We ran DFT (r2SCAN) on cubic Zr2C [Fd-3m] and found that its density is 6.16 g/cm³, its cohesive energy is 7.07 eV/atom and its states at Fermi level is 0.29 per eV per atom.

When Ta2CoNi intermetallic [No. 47] is calculated with revPBE, the calculated band gap is 0.00 eV.

When Cu3Sn intermetallic [No. 194] (lattice fixed to that of Ni3Sn) is calculated with DFT (LDA), the calculated band gap is 0.00 eV. Experimentally, unstrained Cu3Sn (phase not stated) has a band gap of 0 eV (a metal, no gap).

We ran DFT-PBE on Li2PtSn [F-43m] and found that its net magnetic moment is 0.00 μB per atom.

When Na2SiN2 [No. 60] is calculated with DFT (r2SCAN), the density is 2.74 g/cm³ and the cohesive energy is 4.05 eV/atom.

When CdLi2SiO4 [No. 31] is calculated with DFT (r2SCAN), the electronic permittivity is 3.05, the lowest optical vibration at Γ is 79 cm⁻¹, the highest vibration at Γ, with the longitudinal shift is 988 cm⁻¹ and the mean frequency of the polar vibrations is 253 cm⁻¹.

We ran DFT (r2SCAN) on radium barium zirconium oxide (Ra2BaZrO5) [No. 99] and found that its net magnetic moment is 0.00 μB per atom.

We ran isotropic Eliashberg theory in r2SCAN on barium zirconium niobium oxide (Ba2ZrNb4O9) [No. 123] and found that its superconducting temperature by isotropic Eliashberg theory is 0.0 K.

When a two-dimensional (2D) nanosheet of γ-GaSe (thickness of 2 layers) is calculated with PBE+D3(BJ), the cleavage energy is 0.31 J/m².

When ZnSiN2 [No. 156] is calculated with DFT (LDA), the hole mass (harmonic mean over directions) is 0.684 m_e.

We ran DFT-PBE on Ta6V2O11 [P-3m1] and found that its largest atomic moment is 1.35 μB, its magnetisation is 0.00 T and its lead of parallel spins over the best other order is -10 meV per magnetic atom.

We ran hybrid DFT (HSE06) on CsTa(BO3)2 [R-3m] and found that its formation energy is -2.66 eV per atom.